| formula | space group | system | functional | ω at 50% κ_ph accumulation [cm-1] | ω at 90% κ_ph accumulation [cm-1] |
|---|---|---|---|---|---|
| YbBO3 | R-3c | at 300 K | r²SCAN | 60 | 155 |
| Ca3Mn2Si4O14 | C2/c | at 300 kelvin | r2SCAN+U | 71 | 313 |
| BaV(PO4)2 | C2/m | at 600 kelvin | r2SCAN+U | 133 | 485 |
| Ba2MoO5 | Pna2_1 | at 300 kelvin | r²SCAN | 43 | 207 |
| BiNiSbO6 | P42nm | at 600 K | r2SCAN+U | 68 | 168 |
| LaZr2F11 | Ibam | at 300 K | r²SCAN | 75 | 285 |
| NiSbAsO6 | P-31c | at 300 K | r2SCAN+U | 79 | 219 |
| BaCrF5 | P2_12_12_1 | at 600 kelvin | r2SCAN+U | 46 | 258 |
| BaSm2PtO5 | P4/mbm | at 300 kelvin | r²SCAN | 62 | 298 |
| Zn2Fe3CrO8 | R-3m | at 300 kelvin | r2SCAN+U | 64 | 149 |
| Zr2NiRuBi2 | I-42d | at 300 kelvin | r²SCAN | 56 | 101 |
| half-Heusler TiNiGe | - | at 600 kelvin | r²SCAN | 112 | 214 |
| C40 tantalum disilicide | P6_222 | at 300 kelvin | r²SCAN | 72 | 134 |
| CaBiO2Cl | P21/m | at 600 K | r²SCAN | 44 | 340 |
| La3ZnAlS7 | P6_3 | at 600 kelvin | r²SCAN | 37 | 101 |
| Fe3Al2Si4 | Cmcm | at 600 kelvin | r²SCAN | 106 | 290 |
| HfSnS3 | Pnma | at 300 kelvin | r2SCAN+rVV10 | 39 | 109 |
| In2SnO5 | Cmcm | at 600 K | r²SCAN | 61 | 201 |
| Cs2RbV3F12 | P-1 | at 300 kelvin | r2SCAN+U | 94 | 402 |